Simulation summary

Task: estimate the HSE06 + SOC result for electrons as charge carriers in AgGaAl4S8 in P-42m, No. 111.
Answer: S (600 K, doping 1e+18 cm⁻³) -588 μV K⁻¹, S (600 K, doping 1e+19 cm⁻³) -395 μV K⁻¹, S (600 K, doping 1e+20 cm⁻³) -231 μV K⁻¹ and S (600 K, doping 1e+21 cm⁻³) -104 μV K⁻¹